{"compound": "Mn2Ni5O8", "space_group": "Immm", "method": "r²SCAN", "shear modulus μ [GPa]": 84, "elastic modulus [GPa]": 218}
{"compound": "N2O4", "space_group": "P-1", "method": "r²SCAN+SOC", "energy separation of the spin-split valence bands [meV]": 0.00, "valence-band spin-splitting coefficient α [eV Å]": 0.00, "conduction-band spin splitting Δc [meV]": 0.00, "conduction-band spin-splitting constant α [eV Å]": 0.00}
{"compound": "Ga4GeSb2Te", "space_group": "I-42m", "method": "r²SCAN+rVV10", "rms vibrational amplitude of gallium in the c direction at 298 K [Å]": 0.107, "square root of the mean-square displacement (MSD) of Ga along an axis normal to c at 298 K [Å]": 0.109, "rms vibrational amplitude of germanium in the c direction at 298 K [Å]": 0.099, "square root of the mean-square displacement (MSD) of Ge along an axis normal to c at 298 K [Å]": 0.102, "rms vibrational amplitude of antimony in the c direction at 298 K [Å]": 0.097, "square root of the mean-square displacement (MSD) of Sb along an axis normal to c at 298 K [Å]": 0.099}
{"compound": "IrVHf2O8", "space_group": "Cmm2", "system": "with the lattice vectors of Hf2NbIrO8", "method": "HSE", "theoretical energy band gap [eV]": 1.2}
{"compound": "AuSn4 (001) on top of BaAu2O4 (101)", "method": "r²SCAN+rVV10 with HSE06 band edges", "remark": "this method failed a lab check: a barrier's change between two metals on one substrate", "electron barrier height [eV]": 0.64, "hole barrier height [eV]": 2.37}
{"compound": "InYLi2", "space_group": "Fm-3m", "method": "r²SCAN", "volume-normalized absorption cross section of a small nanosphere in water (400–700 nm) [μm²/μm³]": 11, "volume-normalized absorption cross section of a small nanosphere in water (700–1350 nm) [μm²/μm³]": 6.1}
{"compound": "alpha-quartz SiO2", "space_group": "P3221", "system": "P on Si's site next to a vacancy of O", "method": "HSE", "remark": "P_Si–v_O(+3) may not be converged; shallow levels aren't counted", "maximum stable defect charge q [e]": 3}
{"compound": "Fe2CsP5O16", "space_group": "Pc", "method": "r²SCAN+U", "net magnetic moment μ [μ_B/atom]": 0.0}
{"compound": "Rb2BrF", "space_group": "P4/nmm", "method": "HSE", "theoretical minimum direct band gap [eV]": 5.57, "theoretical band-gap energy (incl. SOC) [eV]": 5.41, "theoretical minimum vertical band gap in the presence of SOC [eV]": 5.41}
{"compound": "Y2MnO4(AsO4)", "space_group": "I-4m2", "method": "r²SCAN+U and HSE06", "remark": "signs depend on the cell's orientation", "piezo constant e15 [C/m²]": -0.08, "piezo constant e31 [C/m²]": 0.50}
{"compound": "AlGaAsP", "space_group": "R3m", "system": "600 K", "method": "r²SCAN", "median phonon mean free path for heat conduction [nm]": 120, "median velocity of the phonons responsible for heat conduction [km s⁻¹]": 3.2, "median phonon lifetime (heat-carrying modes) [ps]": 36}
{"compound": "In3PO4", "space_group": "P63", "system": "Li on In's site, in the growth that favours it most", "method": "r²SCAN with HSE06 band edges", "formation energy for EF in the middle of the band gap [eV]": 0.33}
{"compound": "AuFeLa2N", "space_group": "P4/mmm", "method": "r²SCAN", "mean atomic volume [A^3/atom]": 21}
{"compound": "GaPd2Y2", "space_group": "Immm", "method": "r²SCAN", "density of states at the Fermi level [per eV per atom]": 0.53}
{"compound": "TiZr3Pb4O12", "space_group": "I4mm", "system": "Ti 2p3/2 level", "method": "HSE", "binding energy with respect to the top of the valence band [eV]": 455.70}
{"compound": "CuGdO3", "space_group": "R-3c", "method": "r²SCAN", "mean on-site interatomic force constant (IFC) for Gd [N/m]": 170, "mean on-site interatomic force constant (IFC) for Cu [N/m]": 343, "mean on-site interatomic force constant (IFC) for O [N/m]": 169}